First-principles data

We ran r2SCAN + spin-orbit coupling on tetragonal NH₄AgMoS₄ (I-4, no. 82) (remark: The undoped crystal's own electrons and holes change the coefficient by 10 μV/K or more up to 10¹⁸ per cm³ at 900 K, and the second set's often at heavier doping and lower temperature too. Those values hang on the gap, and on giving electrons and holes the same relaxation time. r2SCAN usually makes a gap too narrow. HSE06 gives these bands a gap of 2.02 eV) and found that its undoped conductivity σ divided by scattering time τ at 900 K is 0.0024 ×10¹⁸ per Ω m s. When monoclinic La₃Si₂O₈Cl (C2/c, no. 15) (T/K = 600) is calculated with DFT (r2SCAN), the percentage ratio of third-order to harmonic forces under classical thermal sampling is 20, the four-phonon share of heat-carrying phonon scattering in per cent is 23 and the percentage of κ_lat carried by phonon coherences is 51. We ran r2SCANh on cubic Fe₄CaSb₁₂ (Im-3, no. 204) and found that its m_spin(Fe) is 1.93 μB. When valence-band holes in cubic Cd₄Te₃Se (P-43m, no. 215) is calculated with r2SCAN + spin-orbit coupling (remark: The undoped crystal's own electrons and holes change the coefficient by 10 μV/K or more up to 10¹⁸ per cm³ at 900 K, and the second set's often at heavier doping and lower temperature too. Those values hang on the gap, and on giving electrons and holes the same relaxation time. r2SCAN usually makes a gap too narrow. HSE06 gives these bands a gap of 1.17 eV), the Seebeck coefficient (1e+18 cm⁻³ doping, 900 K) is 550 uV/K, the Seebeck coefficient (1e+19 cm⁻³ doping, 900 K) is 438 uV/K, the Seebeck coefficient (1e+20 cm⁻³ doping, 900 K) is 248 uV/K and the Seebeck coefficient (1e+21 cm⁻³ doping, 900 K) is 102 uV/K. We ran hybrid DFT (HSE06) on tetragonal CaKAs (P4/nmm, no. 129) and found that its theoretical energy band gap is 2.1 eV. We ran PBEsol+D3(BJ) on C4H9N7 (P21/m) (remark: doubtful: it includes the strain energy of another functional's geometry) and found that its E_f is -0.1 eV atom⁻¹. When orthorhombic In₃Nb₁₂Sb (Pmmm, no. 47) is calculated with DFT (r2SCAN), the volume per atom is 19 Å^3/atom. When interstitial H in tetragonal Sr₃GeO₅ (P4/ncc, no. 130) is calculated with r2SCAN with HSE06 band edges, the (1−/1+) thermodynamic transition level above the valence band edge is 3.54 eV and the (1−/1+) thermodynamic transition level below the conduction band edge is 1.09 eV. We ran DFT (r2SCAN) on orthorhombic Sc₃Ge₂ (Pnma, no. 62) and found that its ρ_calc is 4.37 g/cc, its energy relative to competing phases is 109 meV atom⁻¹, its E_coh per atom is 4.78 eV atom⁻¹ and its density of states at the Fermi level is 0.32 per eV per atom. We ran r2SCAN with HSE06 band edges on C on the N site in monoclinic TiMg₃BaN₄ (Cm, no. 8) (2a position (0.62, 0, 0.37), optimal growth conditions for forming this defect) and found that its formation energy at the VBM for charge state +1 is 1.55 eV, its formation energy at the VBM for charge state 0 is 2.10 eV and its formation energy at the VBM for charge state -1 is 3.35 eV. When tetragonal IrRh₃Sr₈O₁₆ (I-4, no. 82) is calculated with DFT (r2SCAN), the ρ_calc is 6.28 g/cc. We ran r2SCAN+rVV10 on 78Al₂O₃·22La₂O₃ glass (remark: a learned potential made the glass) and found that its volumetric mass density is 4.038 g/cc, its Young's modulus (Y) is 116 GPa, its average cation coordination number is 5.00, its average bond length d_avg is 2.021 Å and its ΔE_f is -3.36 eV atom⁻¹. When CaZnGeS4 (I-4) is calculated with PET-OMat-S+D3(BJ) (machine-learned potential), the frequency of the lowest Γ-point optical mode (negative values denote imaginary frequencies) is 98.04 1/cm. We ran DFT (r2SCAN) on H on the O site in 3R-copper(I) aluminate (1/14 substitution) and found that its unit-cell parameter a is 2.838 Å, its c-axis length is 17.11 Å, its doped-site bond distance d_avg, averaged over the 4 nearest neighbours is 1.949 Å and its per-atom volume change ΔV/V_0 is 0.461 %. We ran HISS on Au substituting for Hg (site 1 of 2) in MgCd3Hg2S6 (Cm) (1 in 6) and found that its theoretical largest gap near E_F is 1.115 eV, its theoretical occupied-unoccupied gap is 0.684 eV, its net spin magnetic moment per cell is 1 μB and its maximum local spin moment is 0.321 μB. When a (110) film of LaY4Au5 (about 10 Å thick) is calculated with DFT (PBEsol), the electron work function is 3.3 eV. When tetragonal Bi₂CuPt₇Sb₂ (I4/mmm, no. 139) is calculated with DFT (r2SCAN), the free-carrier plasma energy without interband screening is 4.40 eV, the lowest unscreened intraband plasma energy over electric-field directions is 2.96 eV, the ħω of the lowest plasmon is 13.91 eV, the plasmonic figure of merit −ε′/ε″ at 633 nm is 0.52, the solar absorptivity of the opaque material is 32 % and the visible light transmission (VLT) through a 10 nm film is 24 %. We ran r2SCAN-L on orthorhombic RuPdCo₆ (Pmm2, no. 25) and found that its theoretical energy band gap is 0.0 eV. We ran r2SCAN+rVV10 on Sr2UNpS6 (P21/c) and found that its m(U) is 1.84 μB and its m(Np) is 2.97 μB. We ran r2SCAN+U and HSE06 on orthorhombic FeLi₃Na₂O₄ (Pnnm, no. 58) and found that its maximum polar LO phonon wavenumber is 779 1/cm. We ran DFT (r2SCAN) on Mg5Pd2Au (Pbam) and found that its CIE 1976 lightness is 89, its a* value is -2, its CIELAB b* (+ yellow, − blue) is 6 and its CIELAB chroma C* is 6. We ran r2SCAN+U on monoclinic CoCa₂F₆ (P2₁/c, no. 14) and found that its bulk elastic modulus is 39 GPa. We ran DFT (r2SCAN) on monoclinic Ga₃Mn₄V₂C₃ (C2/c, no. 15) and found that its electric field gradient (EFG) V_zz at vanadium nuclei is 1.49 ×10²¹ V/m², its vanadium electric field gradient (EFG) asymmetry parameter is 0.13, its absolute value of the nuclear quadrupole coupling constant of vanadium is 1.87 MHz and its highest pure quadrupole resonance frequency of vanadium is 0.400 MHz. When trigonal W₃V₈Ti (P3m1, no. 156) is calculated with DFT (r2SCAN), the E_f is 0.0 eV atom⁻¹. When rhombohedral Ga₂CuNi₄La (R-3m, no. 166) is calculated with DFT (r2SCAN), the volume per atom is 15 Å^3/atom. We ran HSE06+D3(BJ) on β-V2O5 (P21/m) (+2.4% uniaxial strain along [100], other dimensions held) and found that its frequency of the lowest Γ-point optical mode (negative values denote imaginary frequencies) is 87.03 1/cm. When hexagonal ZnCo₃YB (P6/mmm, no. 191) is calculated with DFT (r2SCAN), the E_f is -0.3 eV atom⁻¹. We ran DFT (r2SCAN) on DyMgPd (P-62m) and found that its first-neighbor distance r(Mg–Pd) is 2.71 Å and its first-neighbor distance r(Dy–Pd) is 3.01 Å. We ran DFT (r2SCAN) on orthorhombic InAgTi₄ (Cmmm, no. 65) and found that its bulk elastic modulus is 109 GPa. We ran DFT (r2SCAN) on trigonal RhMnSrO₆ (P312, no. 149) (T/K = 600) and found that its 50% quantile of the κ_L-weighted phonon frequency distribution is 75 1/cm and its 90% quantile of the κ_L-weighted phonon frequency distribution is 293 1/cm. We ran r2SCAN + spin-orbit coupling on tetragonal UCs₄S₅ (I4, no. 79) and found that its SOC-induced valence-band spin splitting is 0.00 meV and its CB spin splitting is 5 meV. We ran HSE06 + spin-orbit coupling on valence-band holes in tetragonal Bi₂YO₄Cl (P4/mmm, no. 123) and found that its Seebeck coefficient (1e+18 cm⁻³ doping, 300 K) is 560 uV/K, its Seebeck coefficient (1e+19 cm⁻³ doping, 300 K) is 362 uV/K, its Seebeck coefficient (1e+20 cm⁻³ doping, 300 K) is 177 uV/K and its Seebeck coefficient (1e+21 cm⁻³ doping, 300 K) is 59 uV/K.